Simulation summary

DFT-r2SCAN run on Al3 F1 O4 (Cc), 300 K finished: lattice contribution to the thermal conductivity = 12 W m-1 K-1, isotopically pure κ_ph = 12 W m-1 K-1, polycrystalline lattice thermal conductivity (100 nm grain size) = 8.6 W m-1 K-1, lattice contribution to the thermal diffusivity = 4.1 mm²/s, volumetric heat capacity at constant volume = 3.04 MJ/(m³ K), specific-heat-weighted anharmonic phonon linewidth in percent of frequency = 1.1
DFT-r2SCAN run on O8 Sn1 Sr1 V2 (C2/c), 600 K finished: lattice contribution to the thermal conductivity = 1.2 W m-1 K-1, isotopically pure κ_ph = 1.2 W m-1 K-1, polycrystalline lattice thermal conductivity (100 nm grain size) = 1.1 W m-1 K-1, lattice contribution to the thermal diffusivity = 0.48 mm²/s, volumetric heat capacity at constant volume = 2.53 MJ/(m³ K), specific-heat-weighted anharmonic phonon linewidth in percent of frequency = 7.3
DFT-r2SCAN run on Au1 Ba2 O6 Y1 (Fm3̄m), 600 K finished: lattice contribution to the thermal conductivity = 2.4 W m-1 K-1, isotopically pure κ_ph = 2.4 W m-1 K-1, polycrystalline lattice thermal conductivity (100 nm grain size) = 2.1 W m-1 K-1, lattice contribution to the thermal diffusivity = 0.90 mm²/s, volumetric heat capacity at constant volume = 2.65 MJ/(m³ K), specific-heat-weighted anharmonic phonon linewidth in percent of frequency = 4.5
DFT-r2SCAN run on northupite (Na₃Mg(CO₃)₂Cl), 300 K finished: lattice contribution to the thermal conductivity = 1.3 W m-1 K-1, isotopically pure κ_ph = 1.3 W m-1 K-1, polycrystalline lattice thermal conductivity (100 nm grain size) = 1.1 W m-1 K-1, lattice contribution to the thermal diffusivity = 0.58 mm²/s, volumetric heat capacity at constant volume = 2.20 MJ/(m³ K)